First-principles data

According to LDA, cubic Ba3MgTe4 (space group Pm-3m) (remark: doubtful: the cell and its end members may not have kept one structure) has an energy of mixing ΔE_mix (reference states: BaTe and MgTe, both in space group Fm-3m) of 143.3 meV atom⁻¹.